Simulation summary

formula, space group, system, functional, result
MgMnO3, Pnma, -, r2SCAN+U, heat capacity at constant volume (50 K) 5.5 J/(mol K); heat capacity at constant volume (100 K) 25.5 J/(mol K); heat capacity at constant volume (200 K) 66.5 J/(mol K); heat capacity at constant volume (298 K) 90.0 J/(mol K); heat capacity at constant volume (600 K) 114.0 J/(mol K); heat capacity at constant volume (1000 K) 120.5 J/(mol K)
Ti2Cr2N3, I4/mmm, sheared by +2.25% between the [110] and [001] axes, PBEsol+DMFT, γ 26.509 mJ/(mol K²)
Ti2Nb4Ge5, Ibam, -, r2SCAN, energy above hull (E_hull) 13 meV/atom; cohesive energy E_c 5.53 eV/atom; N(E_F) 0.45 per eV per atom; bare linear specific-heat coefficient γ_b 11.7 mJ/(mol K²); theoretical density 7.75 g/cc
ZrCoCuSi2, F222, -, PBEsol+DMFT, γ 13.290 mJ/(mol K²)
LaRuP2, P2_1/m, -, r2SCAN, energy above hull (E_hull) 108 meV/atom; cohesive energy E_c 5.40 eV/atom; N(E_F) 0.42 per eV per atom; bare linear specific-heat coefficient γ_b 3.92 mJ/(mol K²); theoretical density 6.23 g/cc
MgAg6Al, P4/mmm, -, r2SCAN, energy above hull (E_hull) 23 meV/atom; cohesive energy E_c 2.89 eV/atom; N(E_F) 0.26 per eV per atom; bare linear specific-heat coefficient γ_b 4.96 mJ/(mol K²); theoretical density 8.51 g/cc
MnAu, P4/mmm, -, r2SCAN, energy above hull (E_hull) 0.0 meV/atom; cohesive energy E_c 3.67 eV/atom; N(E_F) 0.34 per eV per atom; bare linear specific-heat coefficient γ_b 1.62 mJ/(mol K²); theoretical density 12.72 g/cc; SOC-corrected formation energy -0.362 eV/atom
Ta2W3Mo2(0001), R-3m, 12.9 Å slab, PBEsol+DMFT, γ 15.925 mJ/(mol K²)
Mn2Fe5Co3, P2/m, -, PBEsol+DMFT, γ 80.24 mJ/(mol K²)
BiTeSe4, P2/m, -, "r2SCAN+rVV10, harmonic", ratio of upper to lower edge energy of the lowest-energy phonon gap with the r2SCAN meta-GGA (taken as 1 if gapless) 1; r2SCAN zero-point vibrational energy 19.5 meV/atom; harmonic vibrational entropy at 298 K from r2SCAN 270.0 J/(mol K)
Ba2Mg3Si4, C2/m, -, r2SCAN, phonon entropy at 50 K 22.5 J/(mol K); phonon entropy at 100 K 81.9 J/(mol K); phonon entropy at 200 K 191.7 J/(mol K); phonon entropy at 298 K 270.9 J/(mol K); phonon entropy at 600 K 420.3 J/(mol K); phonon entropy at 1000 K 533.7 J/(mol K)
VSn3S2Se6, P3m1, -, PBEsol+DMFT, γ 84.47 mJ/(mol K²)